DFT results

Cd2GeS4 (Fd-3m) was studied in r²SCAN, where its unit-cell volume (56 atoms) equals 1205 Å³.